DFT results

Ba3NiTa2O9 [P-3m1] by r2SCAN+U -> elastic stiffness C11 278 GPa, elastic stiffness C12 95.6 GPa, elastic stiffness C13 86.8 GPa, elastic stiffness C33 291 GPa, elastic stiffness C44 78.0 GPa, elastic stiffness C14 11.9 GPa
Cs4Ni3F10 [Cmce] by r2SCAN+U -> elastic stiffness C44 14.7 GPa, elastic stiffness C55 21.1 GPa, elastic stiffness C66 14.7 GPa
Ru6Cu3Sb8 [P-3m1] by r²SCAN -> elastic stiffness C11 244 GPa, elastic stiffness C12 82.6 GPa, elastic stiffness C13 95.7 GPa, elastic stiffness C33 233 GPa, elastic stiffness C44 80.6 GPa, elastic stiffness C14 1.3 GPa
CaRhCuGe2 [I-4m2] by r²SCAN -> elastic stiffness C11 154 GPa, elastic stiffness C12 54.1 GPa, elastic stiffness C13 79.2 GPa, elastic stiffness C33 151 GPa, elastic stiffness C44 48.1 GPa, elastic stiffness C66 24.7 GPa
C12H14CoN4O6 [P-1] by r2SCAN+rVV10 -> elastic stiffness C44 10.9 GPa, elastic stiffness C55 21.0 GPa, elastic stiffness C66 10.1 GPa, elastic stiffness C14 10.2 GPa, elastic stiffness C15 -16.8 GPa, elastic stiffness C16 -12.2 GPa
SrLa5Zn6 [Cmmm] by r²SCAN -> elastic stiffness C44 31.8 GPa, elastic stiffness C55 32.9 GPa, elastic stiffness C66 16.6 GPa
LaPtF7 [P21/c] by r²SCAN -> elastic stiffness C11 84.8 GPa, elastic stiffness C12 25.1 GPa, elastic stiffness C13 40.0 GPa, elastic stiffness C22 42.5 GPa, elastic stiffness C23 32.4 GPa, elastic stiffness C33 71.8 GPa
Ni2Co3O8 [P-1] by r2SCAN+U -> elastic stiffness C45 -13.4 GPa, elastic stiffness C46 -6.4 GPa, elastic stiffness C56 -18.5 GPa
C6H20BGaO [P-1] by r2SCAN+rVV10 -> elastic stiffness C44 0.4 GPa, elastic stiffness C55 2.1 GPa, elastic stiffness C66 5.9 GPa, elastic stiffness C14 -0.5 GPa, elastic stiffness C15 -0.1 GPa, elastic stiffness C16 -0.1 GPa
FeCoP4 [P2/m] by r²SCAN -> elastic stiffness C46 -0.6 GPa
Y2RuGe [Amm2] by r²SCAN -> elastic stiffness C44 42.4 GPa, elastic stiffness C55 39.1 GPa, elastic stiffness C66 48.0 GPa
DyFeGe2O7 [C2/m] by r2SCAN+U (remark: elastically unstable) -> elastic stiffness C46 -30.5 GPa
MgMnIn4S8 [R3m] by r²SCAN -> elastic stiffness C11 123 GPa, elastic stiffness C12 56.8 GPa, elastic stiffness C13 45.5 GPa, elastic stiffness C33 118 GPa, elastic stiffness C44 22.6 GPa, elastic stiffness C14 12.3 GPa
α-Bi2B8O15 by r²SCAN -> elastic stiffness C11 135 GPa, elastic stiffness C12 1.8 GPa, elastic stiffness C13 33.6 GPa, elastic stiffness C22 19.4 GPa, elastic stiffness C23 1.6 GPa, elastic stiffness C33 145 GPa
ScTi4Se8 [C2] by r²SCAN -> elastic stiffness C46 -5.9 GPa
ScZr3N4 [Pm-3m] by r²SCAN -> elastic stiffness C11 528 GPa, elastic stiffness C12 117 GPa, elastic stiffness C44 150 GPa
CaCu2SiS4 [I-42m] by r²SCAN -> elastic stiffness C11 113 GPa, elastic stiffness C12 72.3 GPa, elastic stiffness C13 62.1 GPa, elastic stiffness C33 58.4 GPa, elastic stiffness C44 29.6 GPa, elastic stiffness C66 10.8 GPa
Ba(ClO3)2·H2O [C2/c] by r²SCAN -> elastic stiffness C11 53.8 GPa, elastic stiffness C12 25.8 GPa, elastic stiffness C13 22.4 GPa, elastic stiffness C22 42.5 GPa, elastic stiffness C23 26.8 GPa, elastic stiffness C33 76.3 GPa
CdP2O6 [C2/c] by r²SCAN -> elastic stiffness C44 52.1 GPa, elastic stiffness C55 24.5 GPa, elastic stiffness C66 21.7 GPa, elastic stiffness C15 11.3 GPa, elastic stiffness C25 -3.8 GPa, elastic stiffness C35 -6.2 GPa
AuGeSe3 [C2/m] by r2SCAN+rVV10 -> elastic stiffness C44 14.5 GPa, elastic stiffness C55 5.2 GPa, elastic stiffness C66 6.4 GPa, elastic stiffness C15 3.8 GPa, elastic stiffness C25 1.0 GPa, elastic stiffness C35 -2.4 GPa
AuCu3-type ScIn3 [Pm-3m] by r²SCAN -> elastic stiffness C11 99.5 GPa, elastic stiffness C12 47.3 GPa, elastic stiffness C44 20.6 GPa
ordered W0.5Mo2.5Al [P-4m2] by r²SCAN -> elastic stiffness C11 464 GPa, elastic stiffness C12 134 GPa, elastic stiffness C13 127 GPa, elastic stiffness C33 470 GPa, elastic stiffness C44 113 GPa, elastic stiffness C66 117 GPa
MnGa2WO8 [Cmmm] by r2SCAN+U -> elastic stiffness C44 105 GPa, elastic stiffness C55 127 GPa, elastic stiffness C66 42.3 GPa
MgAg4Sn [C2/m] by r²SCAN -> elastic stiffness C46 -5.7 GPa